Computed values

r²SCAN+rVV10 and r²SCAN predicts that Ba5OS4 (I4) has a largest longitudinal piezoelectric stress constant of 0.50 C/m², a maximum longitudinal piezoelectric strain constant of 6.0 pC/N, a max. piezo charge constant d (shear mode) of 5.5 pC/N, a magnitude of dh of 3.3 pC/N, a maximum longitudinal piezoelectric voltage coefficient of 52.4 mV m/N and a largest squared electromechanical coupling coefficient for thickness vibration of 2.4 %.